First-principles data

monoclinic Y2MoO6 (space group C2)
functional: r2SCAN+U
volume of the conventional unit cell: 702.0 Å³
number of atoms in the cell: 54

tetragonal BaZnF4 (space group I4/mcm)
functional: PBE
unit cell volume (Z = 4): 412.1 Å³
volume per atom: 17.17 Å³

orthorhombic Ta2O5 (space group Pmm2)
functional: PBE
unit cell volume (Z = 2): 175.0 Å³
volume per atom: 12.50 Å³

triclinic Ba3B6SnGeO16 (space group P1)
functional: PBEsol
volume of the conventional unit cell (Z = 1): 328.7 Å³
volume per atom: 12.17 Å³

WGeSi2O8 (space group P3)
functional: PET-OMAD-S (machine-learned potential)
unit cell volume: 222.2 Å³
number of formula units Z: 1

orthorhombic Rh6ZnIn5 (space group Cmmm)
functional: r2SCAN
unit cell volume (Z = 2): 382.3 Å³

tetragonal Ca2Pb3Ga3 (space group P-4m2)
functional: PET-MAD-S 1.6 (machine-learned potential)
cell volume: 202.4 Å³
number of atoms in the cell: 8

tetragonal CsGaCl4 (space group I41/a)
functional: optB86b-vdW
cell volume V: 797.8 Å³
number of atoms in the cell: 24

K2UAs2Se6 (space group P-1)
functional: r2SCAN+rVV10
volume of the conventional unit cell (11 atoms): 335.9 Å³
volume per atom: 30.54 Å³

hexagonal Zr2S (space group P63/mmc)
functional: optPBE-vdW
unit-cell volume (6 atoms): 123.7 Å³
volume per atom: 20.62 Å³

Th4N4ClF3 (space group Cm)
functional: PBEsol
volume of the unit cell: 431.3 Å³
number of formula units Z: 2

2H-Ag
functional: PET-OMat-S (machine-learned potential)
unit cell volume: 35.70 Å³
number of atoms in the cell: 2
volume per atom: 17.85 Å³

HfPt (space group Pnma)
functional: r2SCAN
volume of the unit cell: 149.1 Å³
number of formula units Z: 4

orthorhombic InGaS3 (space group Cmc21)
functional: HSE06+D3
unit cell volume (Z = 4): 430.0 Å³

Ba2SCl2 (space group P-3m1)
functional: LDA
volume of the conventional unit cell (Z = 1): 152.3 Å³

trigonal Rb3NaW2O8 (space group P-3m1)
functional: r2SCAN+rVV10
unit cell volume: 250.5 Å³
number of atoms in the cell: 14

rhombohedral Sc2Pt8GaSb (space group R3m)
functional: PBEsol
unit-cell volume (hexagonal axes): 625.2 Å³
number of formula units Z: 3

cubic TiPdSi (space group F-43m)
functional: r2SCAN
conventional cell volume: 199.9 Å³
number of atoms in the cell: 12

Ag2CdSiSeTe3 (space group Cm)
functional: LDA
volume of the unit cell: 446.5 Å³
number of atoms in the cell: 16

orthorhombic AtCl3 (space group Cmc21)
functional: HSE06+D3(BJ)
remark: doubtful: it relaxed to a cell whose proportions differ from the given one's by over 8%
conventional cell volume (Z = 4): 496.9 Å³
volume per atom: 31.05 Å³

tetragonal TaTi2O6 (space group P42/mnm)
functional: SevenNet-l3i5 (machine-learned potential)
conventional cell volume (18 atoms): 202.3 Å³

orthorhombic HfS2 (space group Pnma)
functional: HSE06
volume of the conventional unit cell (12 atoms): 212.3 Å³

CsCrCl3 (space group C2221)
functional: r2SCAN+rVV10
cell volume (40 atoms): 1050 Å³
volume per atom: 26.25 Å³

tetragonal LiBO2 (space group I-42d)
functional: LDA
unit cell volume (16 atoms): 111.2 Å³
volume per atom: 6.948 Å³

hexagonal SnWS4 (space group P-6m2)
functional: rVV10
cell volume V (6 atoms): 124.6 Å³

monoclinic Rb2PbBr4 (space group C2/m)
functional: PET-OMat-S (machine-learned potential)
remark: doubtful: it relaxed to a cell whose proportions differ from the given one's by over 8%
unit cell volume: 563.8 Å³
number of atoms in the cell: 14

orthorhombic N2TeS3 (space group Pnma)
functional: r2SCAN+D4
conventional cell volume: 548.6 Å³
number of atoms in the cell: 24

Ti4MoIr5 (space group P4/mmm)
functional: r2SCAN
unit cell volume: 148.4 Å³
number of atoms in the cell: 10

monoclinic NaBiS2 (space group C2/m)
functional: PBE
conventional cell volume (Z = 2): 195.3 Å³

trigonal Mg2BiI (space group P-3m1)
functional: r2SCAN+rVV10
cell volume V: 246.5 Å³
number of atoms in the cell: 8
volume per atom: 30.81 Å³

monoclinic Ga2NSb (space group Cm)
functional: LDA
conventional cell volume: 440.1 Å³
number of formula units Z: 6
volume per atom: 18.34 Å³

tetragonal Sc2CuSi2 (space group P4/mbm)
functional: r2SCAN
cell volume V: 165.4 Å³
number of formula units Z: 2